Compound	Space group	System	Method	Remark	Result
Ga2TeSe2	I41md, No. 109	V_{Ga}	r2SCAN+rVV10 with HSE06 band edges	-	zero phonon line (hole capture at charge -2) 1.79 eV; relaxation energy (hole capture at charge -2) 0.87 eV; mean phonon energy (hole capture at charge -2) 9 meV; lower bound on the Huang Rhys factor (hole capture at charge -2) 94.1; classical barrier to nonradiative capture (hole capture at charge -2) 0.24 eV; emission peak if radiative (hole capture at charge -2) 0.92 eV
MgTeO4	P2/c, No. 13	Sb_{Te}	r2SCAN with HSE06 band edges	further charges may be stable	zero phonon line (electron capture at charge 0) 1.95 eV; relaxation energy (electron capture at charge 0) 1.09 eV; mean phonon energy (electron capture at charge 0) 58 meV; lower bound on the Huang Rhys factor (electron capture at charge 0) 18.7; classical barrier to nonradiative capture (electron capture at charge 0) 0.17 eV; emission peak if radiative (electron capture at charge 0) 0.86 eV
Sr3Ge2B6O16	P-1, No. 2	N_{O}, site 2i at 0.29 0.96 0.69	r2SCAN with HSE06 band edges	-	zero phonon line (electron capture at charge 0) 4.14 eV; relaxation energy (electron capture at charge 0) 1.25 eV; mean phonon energy (electron capture at charge 0) 87 meV; classical barrier to nonradiative capture (electron capture at charge 0) 1.66 eV; emission peak if radiative (electron capture at charge 0) 2.89 eV; emission width at 300 K (electron capture at charge 0) 0.80 eV
Cd4SeS3	R3m, No. 160	Se_{Cd}, site 3a at 0 0 0.5	r2SCAN+rVV10 with HSE06 band edges	further charges may be stable	zero phonon line (electron capture at charge +1) 1.34 eV; relaxation energy (electron capture at charge +1) 0.58 eV; mean phonon energy (electron capture at charge +1) 23 meV; lower bound on the Huang Rhys factor (electron capture at charge +1) 24.8; classical barrier to nonradiative capture (electron capture at charge +1) 0.24 eV; emission peak if radiative (electron capture at charge +1) 0.75 eV
3C-silicon carbide	F-43m, No. 216	La_{Si}	HSE06	-	zero phonon line (hole capture at charge -1) 1.35 eV; relaxation energy (hole capture at charge -1) 0.49 eV; mean phonon energy (hole capture at charge -1) 58 meV; lower bound on the Huang Rhys factor (hole capture at charge -1) 8.5; classical barrier to nonradiative capture (hole capture at charge -1) 0.38 eV; emission peak if radiative (hole capture at charge -1) 0.86 eV
α-iron tetraphosphide	-	C_{P}, site 4e at 0.49 0.22 0.97	r2SCAN with HSE06 band edges	-	zero phonon line (electron capture at charge 0) 1.26 eV; relaxation energy (electron capture at charge 0) 0.34 eV; mean phonon energy (electron capture at charge 0) 39 meV; lower bound on the Huang Rhys factor (electron capture at charge 0) 8.8; emission peak if radiative (electron capture at charge 0) 0.92 eV
Sr3MgPtO6	R-3c, No. 167	Mg_{Pt}	r2SCAN with HSE06 band edges	further charges may be stable	zero phonon line (electron capture at charge -1) 3.36 eV; relaxation energy (electron capture at charge -1) 1.15 eV; mean phonon energy (electron capture at charge -1) 54 meV; lower bound on the Huang Rhys factor (electron capture at charge -1) 21.3; classical barrier to nonradiative capture (electron capture at charge -1) 1.07 eV; emission peak if radiative (electron capture at charge -1) 2.22 eV
MgZn2(AsO4)2	P21/c	Mo on As's site	r2SCAN with HSE06 band edges	-	zero phonon line (hole capture at charge 0) 3.97 eV; relaxation energy (hole capture at charge 0) 1.33 eV; mean phonon energy (hole capture at charge 0) 80 meV; lower bound on the Huang Rhys factor (hole capture at charge 0) 16.5; classical barrier to nonradiative capture (hole capture at charge 0) 1.32 eV; emission peak if radiative (hole capture at charge 0) 2.64 eV
Al4SiO8	C2/m, No. 12	V_{O}, site 4i at 0.36 0 0.54	r2SCAN with HSE06 band edges	further charges may be stable	zero phonon line (hole capture at charge 0) 3.35 eV; relaxation energy (hole capture at charge 0) 1.63 eV; mean phonon energy (hole capture at charge 0) 69 meV; classical barrier to nonradiative capture (hole capture at charge 0) 0.45 eV; emission peak if radiative (hole capture at charge 0) 1.71 eV; emission width at 300 K (hole capture at charge 0) 0.85 eV
CaAl2SiO6	Cc, No. 9	Mn_{Al}, site 4a at 0.3 0.4 0.97	r2SCAN with HSE06 band edges	further charges may be stable	zero phonon line (electron capture at charge +1) 3.59 eV; relaxation energy (electron capture at charge +1) 1.30 eV; mean phonon energy (electron capture at charge +1) 94 meV; lower bound on the Huang Rhys factor (electron capture at charge +1) 13.9; classical barrier to nonradiative capture (electron capture at charge +1) 1.00 eV; emission peak if radiative (electron capture at charge +1) 2.29 eV
2H-molybdenum(IV) sulfide	P63/mmc, No. 194	F_{S}	r2SCAN+rVV10 with HSE06 band edges	-	zero phonon line (electron capture at charge +1) 0.74 eV; relaxation energy (electron capture at charge +1) 0.29 eV; mean phonon energy (electron capture at charge +1) 28 meV; lower bound on the Huang Rhys factor (electron capture at charge +1) 10.5; classical barrier to nonradiative capture (electron capture at charge +1) 0.18 eV; emission peak if radiative (electron capture at charge +1) 0.45 eV
BiAsO4	P21/c	Bi vacancy	r2SCAN with HSE06 band edges	-	zero phonon line (electron capture at charge -2) 3.46 eV; relaxation energy (electron capture at charge -2) 1.35 eV; mean phonon energy (electron capture at charge -2) 57 meV; classical barrier to nonradiative capture (electron capture at charge -2) 0.82 eV; emission peak if radiative (electron capture at charge -2) 2.10 eV; emission width at 300 K (electron capture at charge -2) 0.73 eV
Cd3BeS4	I-42m, No. 121	V_{S}	r2SCAN with HSE06 band edges	-	zero phonon line (hole capture at charge +1) 1.60 eV; relaxation energy (hole capture at charge +1) 1.31 eV; mean phonon energy (hole capture at charge +1) 14 meV; lower bound on the Huang Rhys factor (hole capture at charge +1) 94.4; classical barrier to nonradiative capture (hole capture at charge +1) 0.02 eV
AgCd2AlO4	I-42m, No. 121	V_{Ag}	r2SCAN with HSE06 band edges	further charges may be stable	zero phonon line (electron capture at charge 0) 0.43 eV; relaxation energy (electron capture at charge 0) 0.54 eV; mean phonon energy (electron capture at charge 0) 48 meV; lower bound on the Huang Rhys factor (electron capture at charge 0) 11.4; classical barrier to nonradiative capture (electron capture at charge 0) 0.01 eV
KSb	P21/c	O on Sb's site, site 4e at 0.32 0.6 0.29	r2SCAN+rVV10 with HSE06 band edges	-	zero phonon line (electron capture at charge 0) 0.66 eV; relaxation energy (electron capture at charge 0) 0.20 eV; mean phonon energy (electron capture at charge 0) 17 meV; lower bound on the Huang Rhys factor (electron capture at charge 0) 11.6; classical barrier to nonradiative capture (electron capture at charge 0) 0.27 eV; emission peak if radiative (electron capture at charge 0) 0.46 eV
cubic BaF2	Fm-3m	interstitial Cu	r2SCAN with HSE06 band edges	-	zero phonon line (electron capture at charge +2) 5.73 eV; relaxation energy (electron capture at charge +2) 2.07 eV; mean phonon energy (electron capture at charge +2) 47 meV; lower bound on the Huang Rhys factor (electron capture at charge +2) 43.7; classical barrier to nonradiative capture (electron capture at charge +2) 1.62 eV; emission peak if radiative (electron capture at charge +2) 3.66 eV